formula & symmetry & functional & theoretical minimum direct band gap (G0W0+SOC) [eV] & theoretical minimum direct gap minus fundamental gap from G0W0 with spin-orbit coupling [eV] \\
\hline
Ga2 Li4 O9 Si2 & P1, no. 1 & G0W0@r²SCAN (with r²SCAN's spin-orbit coupling added) & 7.66 & 0.25 \\
SrSnGeSe3S & Cc & G0W0@r²SCAN (with r²SCAN's spin-orbit coupling added) & 2.31 & 0.08 \\
Ba4 K1 O1 Sb3 & I4/mcm, no. 140 & G0W0@r²SCAN (with r²SCAN's spin-orbit coupling added) & 2.05 & 0.06 \\
As1 Na1 Sn1 & P6$_3$mc, no. 186 & G0W0@r²SCAN (with r²SCAN's spin-orbit coupling added) & 1.22 & 0.28 \\
cubic perovskite CsHgF$_3$ & - & G0W0@r²SCAN (with r²SCAN's spin-orbit coupling added) & 5.67 & 2.37 \\
F5 Lu3 S1 Se1 & R3m, no. 160 & G0W0@r²SCAN (with r²SCAN's spin-orbit coupling added) & 4.17 & 0.00 \\
SbOF & P212121 & G0W0@r²SCAN (with r²SCAN's spin-orbit coupling added) & 5.58 & 0.02 \\
K2 Li1 Nb1 O4 & P2$_1$, no. 4 & G0W0@r²SCAN (with r²SCAN's spin-orbit coupling added) & 7.08 & 0.05 \\
Li1 Na1 O7 S2 & P1, no. 1 & G0W0@r²SCAN & 9.66 & 0.09 \\
In1 Na1 S2 & I-42d, no. 122 & G0W0@r²SCAN (with r²SCAN's spin-orbit coupling added) & 3.65 & 0.00 \\
In2 S3 Se1 Zn1 & P2$_1$/m, no. 11 & G0W0@r²SCAN (with r²SCAN's spin-orbit coupling added) & 2.39 & 0.00 \\
Br1 Ga2 I1 & Amm2, no. 38 & G0W0@r²SCAN (with r²SCAN's spin-orbit coupling added) & 2.28 & 0.12 \\
CdI2-type ZrSe$_2$ & - & G0W0@r²SCAN (with r²SCAN's spin-orbit coupling added) & 1.97 & 0.73 \\
Li1 P2 Sb1 Se6 & P-31c, no. 163 & G0W0@r²SCAN (with r²SCAN's spin-orbit coupling added) & 2.17 & 0.18 \\
double perovskite Ba$_2$InTaO$_6$ & - & G0W0@r²SCAN (with r²SCAN's spin-orbit coupling added) & 6.34 & 0.00 \\
Cd2 O7 S2 & Pm, no. 6 & G0W0@r²SCAN (with r²SCAN's spin-orbit coupling added) & 6.05 & 0.40 \\
LiInS2 & Pna21 & G0W0@r²SCAN (with r²SCAN's spin-orbit coupling added) & 3.88 & 0.00 \\
F1 Lu1 S1 & P6$_3$/mmc, no. 194 & G0W0@r²SCAN (with r²SCAN's spin-orbit coupling added) & 5.28 & 1.00 \\
YAuO2 & R-3m & G0W0@r²SCAN (with r²SCAN's spin-orbit coupling added) & 3.89 & 0.00 \\
I4 K2 O1 Sr2 & Ibam, no. 72 & G0W0@r²SCAN (with r²SCAN's spin-orbit coupling added) & 4.86 & 0.00 \\
As1 Cs2 Li1 O4 & Cmc2$_1$, no. 36 & G0W0@r²SCAN (with r²SCAN's spin-orbit coupling added) & 7.28 & 0.00 \\
Si6IBr & P2/m & G0W0@r²SCAN (with r²SCAN's spin-orbit coupling added) & 1.57 & 0.00 \\
K2 Mo1 O4 & C2/m, no. 12 & G0W0@r²SCAN (with r²SCAN's spin-orbit coupling added) & 7.62 & 0.21 \\
Ba6N3HI2 & P-3m1 & G0W0@r²SCAN (with r²SCAN's spin-orbit coupling added) & 2.11 & 0.04 \\
TlSnIF2 & Cm & G0W0@r²SCAN (with r²SCAN's spin-orbit coupling added) & 4.10 & 0.19 \\
B1 Cd1 K1 S3 & P1, no. 1 & G0W0@r²SCAN (with r²SCAN's spin-orbit coupling added) & 3.93 & 0.13 \\
Br5 Cs2 Nb1 O1 & I4mm, no. 107 & G0W0@r²SCAN (with r²SCAN's spin-orbit coupling added) & 3.57 & 0.06 \\
F6 Rb1 Sb1 & R-3, no. 148 & G0W0@r²SCAN (with r²SCAN's spin-orbit coupling added) & 10.56 & 0.03 \\
NaLi3Zn2I8 & P-4 & G0W0@r²SCAN (with r²SCAN's spin-orbit coupling added) & 5.40 & 0.00 \\
Cd1 K4 P2 & R-3m, no. 166 & G0W0@r²SCAN (with r²SCAN's spin-orbit coupling added) & 2.05 & 0.08 \\
tetragonal SrHfO3 & I4/mcm & G0W0@r²SCAN (with r²SCAN's spin-orbit coupling added) & 6.31 & 0.02 \\
C1 I2 O3 Pb2 & P4/mbm, no. 127 & G0W0@r²SCAN (with r²SCAN's spin-orbit coupling added) & 2.84 & 0.00 \\